Simulation summary

1. Mo4Mn5CrNi2 [C2/m]: DFT (LDA) unit cell volume 281.4 Å³, number of atoms in the cell 24
2. Nb5Mn [P4/mmm]: PET-OMat-S (machine-learned potential) unit cell volume 102.5 Å³, number of formula units Z 1
3. Cd2Sn2As2PSb [C2]: DFT (LDA) unit cell volume 444.6 Å³, number of formula units Z 2, volume per atom 27.79 Å³
4. spinel-type beryllium phosphorus nitride: HSEsol unit cell volume 412.7 Å³, number of formula units Z 8
5. Zr4AuZn5 [C2/m]: DFT-r2SCAN unit cell volume 357.6 Å³, number of atoms in the cell 20, volume per atom 17.88 Å³
6. MnPdGe2 [P2_1/m]: DFT-r2SCAN unit cell volume 253.3 Å³, number of atoms in the cell 16, volume per atom 15.83 Å³
7. Y2Zn16In [R3m]: DFT-r2SCAN unit cell volume (hexagonal axes) 908.6 Å³, number of formula units Z 3
8. Te2Se4 [C2/m]: r²SCAN+rVV10 unit cell volume (Z = 2) 365.5 Å³, volume per atom 30.46 Å³